{"compound": "Al6Zn2Sr", "space_group": "No. 123", "method": "r2SCAN", "interband ε2 at 3 eV": 15, "interband ε2 at 5 eV": 2.0}
{"compound": "CoNi2", "space_group": "Immm", "method": "r2SCAN", "interband ε2 at 3 eV": 13, "interband ε2 at 5 eV": 3.9}
{"compound": "AgMgScY", "space_group": "No. 99", "method": "r2SCAN", "interband ε2 at 3 eV": 8.1, "interband ε2 at 5 eV": 6.1}
{"compound": "Au2Cu5Pd5", "space_group": "No. 12", "method": "r2SCAN", "interband ε2 at 3 eV": 10, "interband ε2 at 5 eV": 5.5}
{"compound": "La4In", "space_group": "I4/m", "method": "r2SCAN", "interband ε2 at 0.5 eV": 85, "interband ε2 at 0.75 eV": 69, "interband ε2 at 1 eV": 55, "interband ε2 at 1.25 eV": 45, "interband ε2 at 1.5 eV": 39, "interband ε2 at 2 eV": 24}
{"compound": "Bi3In8Ba3", "space_group": "No. 71", "method": "r2SCAN+rVV10", "interband ε2 at 3 eV": 13, "interband ε2 at 5 eV": 4.6}
{"compound": "Al2AuPtTi2", "space_group": "No. 187", "method": "r2SCAN", "interband ε2 at 0.5 eV": 29, "interband ε2 at 0.75 eV": 32, "interband ε2 at 1 eV": 34, "interband ε2 at 1.25 eV": 28, "interband ε2 at 1.5 eV": 23, "interband ε2 at 2 eV": 20}
{"compound": "ScYLa2Sb4", "space_group": "No. 10", "method": "r2SCAN+rVV10", "interband ε2 at 0.5 eV": 1.3, "interband ε2 at 0.75 eV": 6.1, "interband ε2 at 1 eV": 15, "interband ε2 at 1.25 eV": 15, "interband ε2 at 1.5 eV": 13, "interband ε2 at 2 eV": 12}
{"compound": "RuRhPt", "space_group": "I4mm", "method": "r2SCAN", "interband ε2 at 0.5 eV": 181, "interband ε2 at 0.75 eV": 131, "interband ε2 at 1 eV": 94, "interband ε2 at 1.25 eV": 75, "interband ε2 at 1.5 eV": 54, "interband ε2 at 2 eV": 34}
{"compound": "VTaGe", "space_group": "No. 129", "method": "r2SCAN", "interband ε2 at 0.5 eV": 110, "interband ε2 at 0.75 eV": 50, "interband ε2 at 1 eV": 28, "interband ε2 at 1.25 eV": 27, "interband ε2 at 1.5 eV": 24, "interband ε2 at 2 eV": 26}
{"compound": "La3Al2", "space_group": "P4/mbm", "method": "r2SCAN", "interband ε2 at 0.5 eV": 72, "interband ε2 at 0.75 eV": 65, "interband ε2 at 1 eV": 47, "interband ε2 at 1.25 eV": 31, "interband ε2 at 1.5 eV": 19, "interband ε2 at 2 eV": 15}
{"compound": "WTi4C5", "space_group": "No. 166", "method": "r2SCAN", "interband ε2 at 3 eV": 19, "interband ε2 at 5 eV": 11}
{"compound": "Sn2Ga4In3", "space_group": "No. 2", "method": "r2SCAN", "interband ε2 at 3 eV": 10, "interband ε2 at 5 eV": 2.2}
{"compound": "PdErP", "space_group": "No. 62", "method": "r2SCAN", "interband ε2 at 3 eV": 16, "interband ε2 at 5 eV": 8.3}
{"compound": "Nb2IrSi2", "space_group": "C2/m", "method": "r2SCAN", "interband ε2 at 0.5 eV": 53, "interband ε2 at 0.75 eV": 45, "interband ε2 at 1 eV": 37, "interband ε2 at 1.25 eV": 34, "interband ε2 at 1.5 eV": 26, "interband ε2 at 2 eV": 26}
{"compound": "IrCo3Te8", "space_group": "No. 12", "method": "r2SCAN+rVV10", "interband ε2 at 3 eV": 9.7, "interband ε2 at 5 eV": 7.3}